a test of r2SCAN+U+rVV10's magnetic order (no splitting calculated) run on CsTiCl3 (cesium titanium trichloride) (space group P63/mmc) finished: HSE06-calculated average altermagnetic (AM) splitting of opposite-spin bands = 0.000 eV
a test of r2SCAN+rVV10's magnetic order (no splitting calculated) run on CrTiF5 (space group C2/c) finished: HSE06-calculated average altermagnetic (AM) splitting of opposite-spin bands = 0.000 eV
a test of r2SCAN+U's magnetic order (no splitting calculated) run on Rb2NaCoF6 (space group Fm-3m) finished: HSE06-calculated average altermagnetic (AM) splitting of opposite-spin bands = 0.000 eV
a study of an altermagnet's splitting in HSE06 (with r2SCAN's k-mesh correction) run on MgMnS2 (space group Pbcn) (remark: from a coarse k-mesh) finished: HSE06-calculated average altermagnetic (AM) splitting of opposite-spin bands = 0.108 eV
a test of r2SCAN+U's magnetic order (no splitting calculated) run on Fe(OH)Cl (space group Cc) finished: HSE06-calculated average altermagnetic (AM) splitting of opposite-spin bands = 0.000 eV
a test of r2SCAN+rVV10's magnetic order (no splitting calculated) run on CdI2-type vanadium diiodide (space group P-3m1) finished: HSE06-calculated average altermagnetic (AM) splitting of opposite-spin bands = 0.000 eV
a study of an altermagnet's splitting in HSE06 (with r2SCAN's k-mesh correction) run on OsN2F3 (space group C2/c) finished: HSE06-calculated average altermagnetic (AM) splitting of opposite-spin bands = 0.296 eV
a test of r2SCAN+U's magnetic order (no splitting calculated) run on BaYb2NiO5 (space group Immm) finished: HSE06-calculated average altermagnetic (AM) splitting of opposite-spin bands = 0.000 eV
a study of an altermagnet's splitting in HSE06 (with r2SCAN+U+rVV10's k-mesh correction) run on NiFeBr4 (space group P21) finished: HSE06-calculated average altermagnetic (AM) splitting of opposite-spin bands = 0.008 eV
a study of an altermagnet's splitting in HSE06 (with r2SCAN's k-mesh correction) run on CoBr2 (cobalt(II) bromide) (space group I-42d) (remark: from a coarse k-mesh) finished: HSE06-calculated average altermagnetic (AM) splitting of opposite-spin bands = 0.020 eV
a test of r2SCAN's magnetic order (no splitting calculated) run on RbMn2P2H (space group Cmcm) finished: HSE06-calculated average altermagnetic (AM) splitting of opposite-spin bands = 0.000 eV
a study of an altermagnet's splitting in HSE06 (with r2SCAN+U's k-mesh correction) run on KMnCl3 (potassium manganese chloride) (space group Pnma) finished: HSE06-calculated average altermagnetic (AM) splitting of opposite-spin bands = 0.006 eV
a test of r2SCAN+U's magnetic order (no splitting calculated) run on MgMn2SeF4 (space group P-4m2) finished: HSE06-calculated average altermagnetic (AM) splitting of opposite-spin bands = 0.000 eV
a test of r2SCAN+U's magnetic order (no splitting calculated) run on Li2CrO2F (space group P-3m1) finished: HSE06-calculated average altermagnetic (AM) splitting of opposite-spin bands = 0.000 eV
a test of r2SCAN's magnetic order (no splitting calculated) run on RbMnP (space group P4/nmm) finished: HSE06-calculated average altermagnetic (AM) splitting of opposite-spin bands = 0.000 eV
a test of r2SCAN+U's magnetic order (no splitting calculated) run on CrF2 (chromium(II) fluoride) (space group P21/c) finished: HSE06-calculated average altermagnetic (AM) splitting of opposite-spin bands = 0.000 eV
a test of r2SCAN+U's magnetic order (no splitting calculated) run on FeSbO3 (space group R3m) finished: HSE06-calculated average altermagnetic (AM) splitting of opposite-spin bands = 0.000 eV
a study of an altermagnet's splitting in HSE06 (with r2SCAN's k-mesh correction) run on NaBiTc2O6 (space group R32) (remark: from a coarse k-mesh) finished: HSE06-calculated average altermagnetic (AM) splitting of opposite-spin bands = 0.038 eV
a test of r2SCAN+U+rVV10's magnetic order (no splitting calculated) run on ZnMnCl4 (space group P2/m) finished: HSE06-calculated average altermagnetic (AM) splitting of opposite-spin bands = 0.000 eV
a test of r2SCAN+U's magnetic order (no splitting calculated) run on MnFeO(AsO4) (space group C2/c) finished: HSE06-calculated average altermagnetic (AM) splitting of opposite-spin bands = 0.000 eV
a test of r2SCAN's magnetic order (no splitting calculated) run on NiMnS4 (space group P21/c) finished: HSE06-calculated average altermagnetic (AM) splitting of opposite-spin bands = 0.000 eV
a study of an altermagnet's splitting in HSE06 (with r2SCAN+U's k-mesh correction) run on LiNi2F5 (space group I41/amd) finished: HSE06-calculated average altermagnetic (AM) splitting of opposite-spin bands = 0.076 eV
a test of r2SCAN's magnetic order (no splitting calculated) run on Na4IrO4 (space group I4/m) finished: HSE06-calculated average altermagnetic (AM) splitting of opposite-spin bands = 0.000 eV
a test of r2SCAN+U's magnetic order (no splitting calculated) run on Y2Mo2O7 (space group I41/a) finished: HSE06-calculated average altermagnetic (AM) splitting of opposite-spin bands = 0.000 eV
a study of an altermagnet's splitting in HSE06 (with r2SCAN+U+rVV10's k-mesh correction) run on Mn2SnBr6 (space group Pnnm) finished: HSE06-calculated average altermagnetic (AM) splitting of opposite-spin bands = 0.042 eV
a study of an altermagnet's splitting in HSE06 (with r2SCAN+U+rVV10's k-mesh correction) run on KMnBr3 (space group Pnma) (remark: from a coarse k-mesh) finished: HSE06-calculated average altermagnetic (AM) splitting of opposite-spin bands = 0.010 eV
a test of r2SCAN+U+rVV10's magnetic order (no splitting calculated) run on Cs3MgMn2Cl9 (space group R3m) finished: HSE06-calculated average altermagnetic (AM) splitting of opposite-spin bands = 0.000 eV
a test of r2SCAN+U's magnetic order (no splitting calculated) run on NiReO4 (space group P21/c) finished: HSE06-calculated average altermagnetic (AM) splitting of opposite-spin bands = 0.000 eV
a test of r2SCAN's magnetic order (no splitting calculated) run on MnFeO(PO4) (space group C2/c) finished: HSE06-calculated average altermagnetic (AM) splitting of opposite-spin bands = 0.000 eV